Task: estimate the DFT-PBE result for MnAlO₃ (P1̄, No. 2).
Answer: unit cell volume 96.80 Å³, number of formula units Z 2 and volume per atom 9.680 Å³

Q: What does PET-MAD-S 1.6+D3(BJ) (machine-learned potential) give for Zn₄HgSeTe₄ (P1, No. 1)?
A: The unit cell volume is 279.9 Å³ and the number of formula units Z is 1.

Task: estimate the AM05 result for normal spinel magnesium aluminum oxide.
Answer: unit cell volume (Z = 8) 534.2 Å³

Task: estimate the DFT-r2SCAN result for HfBi (P213).
Answer: unit cell volume (8 atoms) 190.9 Å³ and volume per atom 23.87 Å³

Task: estimate the DFT-r2SCAN result for fluorite-type SnO2 (Fm-3m).
Answer: unit cell volume (Z = 4) 130.1 Å³

Q: What does PBE+D3(BJ) give for alpha-BeI2 (Ibam)?
A: The unit cell volume is 400.3 Å³ and the number of atoms in the cell is 12.

Q: What does DFT-r2SCAN give for Pd₃Pb (Pm3̄m, No. 221)?
A: The unit cell volume (Z = 1) is 67.48 Å³.

Task: estimate the PET-MAD-S 1.6 (machine-learned potential) result for Ba₄Se₃Te (Pmmm, No. 47).
Answer: unit cell volume 306.0 Å³ and number of formula units Z 1

Task: estimate the optB88-vdW result for Tl4PbTe3 (I4/mcm).
Answer: unit cell volume (Z = 4) 1073 Å³

Task: estimate the WC result for ordered Cs₀.₅Rb₀.₅H (P4/mmm, No. 123).
Answer: unit cell volume 115.1 Å³, number of atoms in the cell 4 and volume per atom 28.76 Å³

Q: What does DFT-r2SCAN give for Mg₄TaVAs₆ (Cm, No. 8)?
A: The unit cell volume (Z = 2) is 617.0 Å³ and the volume per atom is 25.71 Å³.

Task: estimate the DFT-PBEsol result for potassium chromium trifluoride (Pm3̄m, No. 221).
Answer: unit cell volume 70.09 Å³ and number of atoms in the cell 5

Task: estimate the DFT-PBEsol result for TiTaAgCu₂ (I4mm, No. 107).
Answer: unit cell volume (Z = 2) 146.5 Å³

Task: estimate the DFT-r2SCAN result for Mn₄Si (Cmcm, No. 63).
Answer: unit cell volume (Z = 4) 244.2 Å³ and volume per atom 12.21 Å³

Q: What does DFT-PBEsol give for RbSe₂ (I4/mmm, No. 139)?
A: The unit cell volume (Z = 2) is 195.5 Å³ and the volume per atom is 32.58 Å³.

Q: What does r2SCAN+rVV10 give for Ag₂GeTe₂S (Cmc2₁, No. 36)?
A: The unit cell volume (Z = 4) is 659.3 Å³.